- cubic pyrochlore Pb2Ta2O7: hybrid DFT (HSE06) cell volume 1230 Å³, number of atoms in the cell 88, volume per atom 13.97 Å³
- SrTiO3 (space group R-3c): DFT-PBEsol unit cell volume (hexagonal axes) 352.8 Å³, number of formula units Z 6
- WRuPtPd (space group Pmmm): TM unit cell volume 58.46 Å³, number of atoms in the cell 4
- cubic perovskite CsMgF3: DFT (r2SCAN) unit cell volume 73.75 Å³, number of formula units Z 1, volume per atom 14.75 Å³
- InOF (space group Fddd): DFT-PBEsol conventional cell volume (Z = 16) 637.4 Å³
- NiCu3Ru5 (space group Imm2): PET-OMat-S (machine-learned potential) conventional cell volume 232.5 Å³, number of formula units Z 2
- Cs5H3F2 (space group C2/m): r²SCAN+D4 cell volume (Z = 2) 586.1 Å³
- Ge3Sn (space group R3m): DFT (LDA) cell volume (hexagonal axes, 12 atoms) 300.1 Å³
- Cu4AlGa2BS8 (space group C2): DFT-PBEsol (remark: doubtful: it relaxed to a cell whose proportions differ from the given one's by over 8%) unit cell volume 551.4 Å³, number of formula units Z 2, volume per atom 17.23 Å³
- Sb3AsO6 (space group P21): PBE+D3(BJ) (remark: doubtful) unit cell volume 332.0 Å³, number of atoms in the cell 20
- BaSi4O9 (space group P-6c2): r²SCAN+rVV10 unit cell volume 341.6 Å³, number of formula units Z 2, volume per atom 12.20 Å³
- Ra2TiPoO6 (space group P4mm): r²SCANh volume of the unit cell 157.7 Å³, number of formula units Z 1
- Al3N2As (space group P3m1): PET-MAD-S 1.6 (machine-learned potential) unit-cell volume (Z = 1) 81.78 Å³, volume per atom 13.63 Å³
- SnSiGeO6 (space group P1): DFT-PBE unit cell volume 137.0 Å³, number of formula units Z 1
- Ba2Al7Si (space group P-4m2): hybrid DFT (HSE06) conventional cell volume (Z = 1) 231.3 Å³
- ordered Ta0.75Nb0.25AsP (space group Cm): PET-MAD-S 1.6 (machine-learned potential) unit cell volume 409.1 Å³, number of atoms in the cell 24